DFT results

PBEsol gives MgNi$_2$Si$_2$Y (space group P$\bar{3}$m1, #164) a volume of the conventional unit cell (6 atoms) of 91.92 Å³.
AM05 predicts that TiNiGe2 (space group Pmn21) has a unit cell volume (8 atoms) of 114.0 Å³.
N12 predicts that AlAuS$_2$ (space group I$\bar{4}$2d, #122) has a unit cell volume (Z = 4) of 324.7 Å³ and a volume per atom of 20.30 Å³.
SevenNet-0 (machine-learned potential) predicts that ordered GaSb$_{0.75}$As$_{0.25}$ (space group R3m, #160) has a unit-cell volume (hexagonal axes, 24 atoms) of 681.9 Å³.